Simulation summary

Task: estimate the r2SCAN meta-GGA result for La₄Ag₃In₂ (space group C2/m).
Answer: 5d-projected local density of states at the Fermi level per eV per lanthanum atom 0.95, 4f-projected local density of states at the Fermi level per eV per lanthanum atom 0.083, 4d-projected local density of states at the Fermi level per eV per silver atom 0.040, 5s-projected local density of states at the Fermi level per eV per indium atom 0.034 and 5p-projected local density of states at the Fermi level per eV per indium atom 0.32

Q: What does r2SCAN meta-GGA give for NbVPt₂ (space group Cmmm)?
A: The Nb 4d orbital occupancy per atom is 4.3, the occupied Nb 4d band center relative to the Fermi level is -2.81 eV, the V 3d orbital occupancy per atom is 3.8, the occupied V 3d band center relative to the Fermi level is -1.70 eV, the Pt 5d orbital occupancy per atom is 8.8 and the occupied Pt 5d band center relative to the Fermi level is -4.23 eV.

Task: estimate the r2SCAN+rVV10 result for a (112̄0)-oriented CoCu₂ surface (space group P6̄m2) (7.4 Å thick layer).
Answer: calculated VBM–CBM gap 0.00 eV

Q: What does GW (G0W0 from r2SCAN) give for Zr2TiPd4Sb4 (space group I-42m)?
A: The Z_VBM is 0.76 and the CBM quasiparticle weight Z is 0.76.

Q: What does r2SCAN meta-GGA give for CrMnZn (space group Imm2) (remark: metallic, and in good metals electrons carry most of the heat)?
A: The Pugh ratio (K/G) is 1.53, the longitudinal acoustic velocity is 5.10 km s⁻¹, the transverse elastic wave velocity v_t is 3.02 km s⁻¹, the average sound velocity is 3.34 km s⁻¹, the Debye temperature T_D is 410 K and the minimum lattice thermal conductivity κ_min is 1.1 W m⁻¹ K⁻¹.

Task: estimate the r2SCAN+rVV10 result for Fr₂SeBr₄Cl₂ (space group I4/mmm).
Answer: energy separation ΔE to the next valence band 0.29 eV

Task: estimate the r2SCAN+U result for Sr₄CrNb₃O₁₂ (space group Im3̄m).
Answer: absorption cross section per particle volume (C_abs/V) for a small sphere immersed in water, 400 to 700 nm 1.7 μm²/μm³ and absorption cross section per particle volume (C_abs/V) for a small sphere immersed in water, 700 to 1350 nm 21 μm²/μm³

Q: What does r2SCAN+rVV10 give for fcc In?
A: The net magnetic moment μ is 0.00 μB per atom.

Q: What does dielectric-dependent PBE0 give for the a-Lu₀.₆La₀.₄O₁.₅/4H-SiC insulator-semiconductor interface (remark: a learned potential made the glass)?
A: The calculated E_g,ins is 5.307 eV.

Q: What does HSE06+SOC give for MgSiAsP (space group Cc)?
A: The Seebeck coefficient along the most conductive principal axis at 900 K without doping is -362 μV/K, the S (undoped, second-best conducting axis, 900 K) is -451 μV/K and the thermoelectric power of the undoped crystal along its least conducting principal axis at 900 K is -437 μV/K.

Task: estimate the HSE06 hybrid DFT result for NiSi2 (space group Fm-3m) (+1.5% biaxial strain in the (110) plane).
Answer: lowest ω_opt(Γ) (< 0 if imaginary) 287.3 cm-1

Task: estimate the r2SCAN meta-GGA result for La3Zn2Al4 (space group C2/m).
Answer: d ln M/d ln V -0.52 and bulk modulus −V(∂P/∂V) 58.6 GPa

Q: What does HSEsol give for InBi (space group P4/nmm) (+2.25% shear strain between [100] and [001]) (remark: doubtful)?
A: The D(E) averaged from about 0.2 eV below to about 0.2 eV above E_F is 0.199 states/eV per atom.

Q: What does r2SCAN+U give for 2H-AgFeO₂ (space group P6₃/mmc) (at a temperature of 600 K)?
A: The phonon thermal conductivity along the a axis is 7.8 W m⁻¹ K⁻¹, the lattice thermal conductivity along [010] is 7.8 W m⁻¹ K⁻¹ and the lattice thermal conductivity along [001] is 11 W m⁻¹ K⁻¹.

Q: What does r2SCAN meta-GGA give for SrSiF6 (space group Fm-3m)?
A: The static ε_r is 4.1.

Q: What does r2SCAN meta-GGA give for NaCrP₂S₆ (space group P2₁/c)?
A: The electron effective mass along b is 5.5 m₀ and the electron effective mass along [100] is 22 m₀.

Task: estimate the GW (G0W0 from r2SCAN) result for LBO (LiB₃O₅).
Answer: calculated VBM–CBM gap 10.01 eV
Experimentally, LiB3O5 (Pna21) has a band gap of 7.75 eV (298 K, direct).

Q: What does r2SCAN+SOC give for free holes in C₁₆H₂₀FeN₁₄S₂ (space group P1̄) (remark: The holes are so heavy that they may hop rather than move in bands, which the calculation assumes)?
A: The Seebeck coefficient at 900 K and a carrier concentration of 1e+18 cm⁻³ is 813 μV/K, the Seebeck coefficient at 900 K and a carrier concentration of 1e+19 cm⁻³ is 615 μV/K, the Seebeck coefficient at 900 K and a carrier concentration of 1e+20 cm⁻³ is 416 μV/K and the Seebeck coefficient at 900 K and a carrier concentration of 1e+21 cm⁻³ is 217 μV/K.

Task: estimate the r2SCAN meta-GGA result for L12 UIr₃.
Answer: U 6d orbital occupancy per atom 3.3, occupied U 6d band center relative to the Fermi level -4.31 eV, U 5f orbital occupancy per atom 2.9, occupied U 5f band center relative to the Fermi level -2.05 eV, Ir 5d orbital occupancy per atom 7.7 and occupied Ir 5d band center relative to the Fermi level -3.57 eV

Q: What does r2SCAN+rVV10 give for La₈CSe₄S₃ (space group R3̄m)?
A: The bulk modulus K is 80 GPa.

Q: What does r2SCAN meta-GGA give for Y₃Ru₃InGa₈ (space group Pm3̄m)?
A: The average partial charge on yttrium by Bader partitioning is 1.60 e, the average partial charge on ruthenium by Bader partitioning is -1.00 e, the average partial charge on indium by Bader partitioning is -0.58 e and the average partial charge on gallium by Bader partitioning is -0.15 e.

Task: estimate the r2SCAN meta-GGA result for Hf₃CoIn (space group P2₁/m).
Answer: V_zz(Co) -2.73 ×10²¹ V/m², η of the EFG at Co 0.20, magnitude of C_Q(Co) 27.8 MHz, highest-frequency Co NQR line 5.93 MHz, V_zz(In) 11.3 ×10²¹ V/m² and η of the EFG at In 0.89

Task: estimate the r2SCAN meta-GGA result for La2RuZn (space group Amm2).
Answer: ΔE_f -0.26 eV per atom

Task: estimate the r2SCAN+U result for Sr₂CoTiO₆ (space group P4/mmm).
Answer: saturation magnetization 0.30 T and Fermi-level spin polarization 100 %

Task: estimate the r2SCAN meta-GGA result for MgFeRh₂ (space group Fm3̄m).
Answer: atomic volume 13.9 Å^3/atom

Task: estimate the r2SCAN meta-GGA result for Sr₂YPt₄Sn₃ (space group P4̄m2).
Answer: unscreened Drude ħω_p 3.44 eV, lowest principal unscreened plasma frequency 2.36 eV, energy of the lowest-lying plasmon 12.30 eV, plasmonic figure of merit −ε′/ε″ at 633 nm 0.17, solar energy absorption of an opaque layer 44 % and daylight transmission at 10 nm thickness 39 %

Task: estimate the r2SCAN meta-GGA result for ZrNbB4 (space group P6/mmm).
Answer: magnitude of C_Q(Nb) 19.2 MHz, highest-frequency Nb NQR line 3.20 MHz, V_zz(B) 0.05 ×10²¹ V/m², η of the EFG at B 0.00, magnitude of C_Q(B) 0.049 MHz and highest-frequency B NQR line 0.024 MHz

Q: What does r2SCAN+rVV10 give for alpha-Al₂O₃?
A: The bulk modulus K is 259 GPa.
Experiment gives it a bulk modulus of 251 GPa (corundum).

Q: What does RPA, on RPBE's structures give for a (101̄0)-oriented NiAs-type PtSn surface (sites: 2)?
A: The CO adsorption energy (RPA) is -0.06 eV.

Q: What does DFT-LDA give for the point defect Ti_Ni⁰ in TiNi₂Al (space group P6₃/mmc) (32-atom cell, μ_i = μ_i(pure element)) (remark: doubtful: it includes the strain energy of another functional's geometry)?
A: The formation energy is 1.73 eV.

Task: estimate the r2SCAN meta-GGA result for Nb₂Co₂Pd (space group P4/mbm).
Answer: plasma energy 2.83 eV, root-mean-square Fermi velocity 2.79 ×10⁵ m/s, λ × ρ_0 18.9 ×10⁻¹⁶ Ω m², smallest principal plasma frequency 2.48 eV, maximum plasma energy ħω_p 3.42 eV and ρ_0λ along the best axis 15.1 ×10⁻¹⁶ Ω m²

Task: estimate the r2SCAN+SOC result for holes in CdInAsS (space group R3m) (remark: The undoped crystal's own electrons and holes change the coefficient by 10 μV/K or more up to 10¹⁸ per cm³ at 600 K and up to 10¹⁹ at 900 K, and the second set's often at heavier doping and lower temperature too. Those values, of which some even have their sign reversed, hang on the gap, and on giving electrons and holes the same relaxation time. r2SCAN usually makes a gap too narrow. HSE06 gives these bands a gap of 0.80 eV).
Answer: highest power factor normalised by the relaxation time at 300 K 4.7 ×10¹⁰ W/(m K² s), highest power factor normalised by the relaxation time at 600 K 17 ×10¹⁰ W/(m K² s) and highest power factor normalised by the relaxation time at 900 K 32 ×10¹⁰ W/(m K² s)